Within DFT-r2SCAN, the point defect Si_Ge (site 1 of 5) in GaTi4Ge7 [#5] (substitution level 1/28) is found to have a lattice constant a of 5.176 Å, a cell length b of 5.175 Å, a length of lattice vector c of 14.47 Å, an average of the 12 shortest interatomic distances from the doping site of 2.836 Å and a per-atom volume change ΔV/V_0 of -0.319 %.

Ti3MnO8 [#186] was studied in r²SCAN+U, where its width of the fully spin-polarized energy window below the VBM equals 0.14 eV and its opposite-spin CBM relative to the overall CBM equals 0.41 eV.

Holes in SmLiGe [#189] was studied in r²SCAN + SOC (remark: The undoped crystal's own electrons and holes change the coefficient by 10 μV/K or more up to 10²⁰ per cm³ at 300 K, up to 10²⁰ at 600 K and up to 10²¹ at 900 K, and the second set's often at heavier doping and lower temperature too. Those values, of which some even have their sign reversed, hang on the overlap, and on giving electrons and holes the same relaxation time. r2SCAN can close a real gap. In the DFT code and without spin-orbit coupling, HSE06 gives these bands no gap), where its S at carrier concentration 1e+18 cm⁻³ and T = 900 K equals -33 μV K⁻¹, its S at carrier concentration 1e+19 cm⁻³ and T = 900 K equals -30 μV K⁻¹, its S at carrier concentration 1e+20 cm⁻³ and T = 900 K equals 7 μV K⁻¹ and its S at carrier concentration 1e+21 cm⁻³ and T = 900 K equals 117 μV K⁻¹.

Mo2VHf2 [#166] was studied in DFT-HSE06, where its lowest zone-center optical phonon frequency (negative if imaginary) equals 118.1 1/cm.